{"formula": "rhombohedral AuGaO2", "sg": "R-3m, rhombohedral", "xc": "MACE-MPA-0 (machine-learned potential)", "cell volume V (hexagonal axes, Z = 3) [Å³]": 151.7, "volume per atom [Å³]": 12.64}
{"formula": "tetragonal ClK3O", "sg": "P4/mbm, tetragonal", "xc": "WC", "unit cell volume (Z = 2) [Å³]": 265.0}
{"formula": "rhombohedral CSi3", "sg": "R3m, rhombohedral", "xc": "DFT-PBEsol", "unit cell volume (hexagonal axes, 12 atoms) [Å³]": 171.0}
{"formula": "orthorhombic CuRhTi", "sg": "Cmcm, orthorhombic", "xc": "DFT-PBEsol", "cell volume [Å³]": 167.3, "number of atoms in the cell": 12}
{"formula": "BaCaZn", "sg": "P4/nmm", "xc": "HSEsol+SOC", "conventional cell volume [Å³]": 214.4, "number of atoms in the cell": 6, "volume per atom [Å³]": 35.74}
{"formula": "La2Au2SnAs", "sg": "P-6m2", "xc": "CHGNet 0.3.0 (machine-learned potential)", "cell volume (6 atoms) [Å³]": 152.3, "volume per atom [Å³]": 25.38}
{"formula": "orthorhombic CrN2Ti", "sg": "Imma, orthorhombic", "xc": "PET-OMat-S (machine-learned potential)", "cell volume (32 atoms) [Å³]": 294.2}
{"formula": "monoclinic OSe5Zn6", "sg": "Pm, monoclinic", "xc": "DFT-HSE06", "conventional cell volume (Z = 1) [Å³]": 252.2}
{"formula": "tetragonal FeGa5U", "sg": "P4/mmm, tetragonal", "xc": "SevenNet-0 (machine-learned potential)", "unit-cell volume (Z = 1) [Å³]": 121.7}
{"formula": "cubic Ge2MgSr3", "sg": "Pn-3m, cubic", "xc": "PET-OMAD-S (machine-learned potential)", "unit cell volume (12 atoms) [Å³]": 396.0}
{"formula": "NaCaTiTaO6", "sg": "Pc", "xc": "r²SCANh", "cell volume [Å³]": 227.0, "number of formula units Z": 2}
{"formula": "monoclinic tungsten oxydichloride", "sg": "C2/m, monoclinic", "xc": "r²SCAN+rVV10", "cell volume V [Å³]": 302.4, "number of formula units Z": 4}
{"formula": "monoclinic As2In3PTe3Zn3", "sg": "Cm, monoclinic", "xc": "HISS", "conventional cell volume (Z = 2) [Å³]": 665.2}
{"formula": "orthorhombic As5Ga3Sb2", "sg": "Imm2, orthorhombic", "xc": "DFT-r2SCAN", "cell volume [Å³]": 554.0, "number of formula units Z": 2}
{"formula": "BiAgSeS", "sg": "P3m1", "xc": "DFT-PBEsol", "unit cell volume (12 atoms) [Å³]": 302.3}
{"formula": "WPt2In", "sg": "P4/mmm", "xc": "DFT-PBEsol", "unit cell volume [Å³]": 64.97, "number of atoms in the cell": 4}
{"formula": "hexagonal trisodium borate", "sg": "P6_3/m, hexagonal", "xc": "DFT-r2SCAN", "volume of the conventional unit cell [Å³]": 168.8, "number of atoms in the cell": 14}
{"formula": "P-AlCTi3", "xc": "revPBE", "unit cell volume (5 atoms) [Å³]": 74.24}
{"formula": "tetragonal Hf4N5Nb", "sg": "I4/m, tetragonal", "xc": "DFT-r2SCAN", "cell volume V (20 atoms) [Å³]": 229.0, "volume per atom [Å³]": 11.45}
{"formula": "triclinic O4PoRb4", "sg": "P-1, triclinic", "xc": "DFT-r2SCAN", "conventional cell volume (18 atoms) [Å³]": 422.8, "volume per atom [Å³]": 23.49}
{"formula": "triclinic Co2Fe6Mn3Ni4", "sg": "P-1, triclinic", "xc": "DFT-PBEsol", "remark": "doubtful", "unit cell volume [Å³]": 154.7, "number of atoms in the cell": 15}
{"formula": "tetragonal NiRuSi2Sr", "sg": "I-4m2, tetragonal", "xc": "DFT-r2SCAN", "unit cell volume (10 atoms) [Å³]": 175.1}
{"formula": "Cd2BaP2", "sg": "I4/mmm", "xc": "DFT-HSE06", "unit cell volume (10 atoms) [Å³]": 249.3}
{"formula": "orthorhombic GaN2Sc", "sg": "Pmmn, orthorhombic", "xc": "DFT-PBE", "conventional cell volume [Å³]": 85.51, "number of formula units Z": 2}